[r²SCAN] gadolinium oxytelluride in I4/mmm, at 600 K: median speed (heat carriers along the worst direction) = 1.8 km/s, median lifetime (heat carriers along the worst direction) = 4.3 ps
[r²SCAN+rVV10] RbKCd2P2 in P-3m1, at 300 K: median speed (heat carriers along the worst direction) = 1.1 km/s, median lifetime (heat carriers along the worst direction) = 7.3 ps
[r²SCAN+rVV10] CsGaS2-mC16 in C2/c, at 300 K: median speed (heat carriers along the worst direction) = 1.1 km/s, median lifetime (heat carriers along the worst direction) = 7.9 ps
[r²SCAN] KAlP4O12 in C2/m, at 600 K: median speed (heat carriers) = 1.9 km/s
[r²SCAN] CuBSe2 in C2/m, at 600 K: median speed (heat carriers along the best direction) = 1.6 km/s, median lifetime (heat carriers along the best direction) = 1.3 ps
[r²SCAN] orthorhombic Eu2TiO5, at 300 K: median speed (heat carriers along the worst direction) = 2.8 km/s, median lifetime (heat carriers along the worst direction) = 26 ps
[r²SCAN+U] CsCrV2O7 in P2/c, at 600 K: median speed (heat carriers along the best direction) = 1.8 km/s, median lifetime (heat carriers along the best direction) = 2.4 ps
[r²SCAN+rVV10] palladium selenite in P2_1/m, at 300 K: median speed (heat carriers along the best direction) = 1.8 km/s, median lifetime (heat carriers along the best direction) = 17 ps